## CsYZn2Te4 (P-3m1), (01-12) surface
HSE06, as a correction to r2SCAN+rVV10 results
surface ionisation energy calculated with HSE06: 4.54 eV
HSE06 electron affinity of the most stable surface: 2.95 eV

## wolframite NiWO₄, (010) surface plane
HSE06, as a correction to r2SCAN+rVV10 results
surface ionisation energy calculated with HSE06: 7.46 eV
HSE06 electron affinity of the most stable surface: 3.56 eV